Calculated properties

crystal & space group & functional & remark & least vertical distance from the electrons' band to the next, near its edge, in HSE06 [eV] & least vertical distance from the electrons' band to the next, near its edge, in HSE06, up to 5 eV [eV] \\
\hline
ZnSnF6 & Fm-3m, cubic & HSE & or more & 3 & 5.00 \\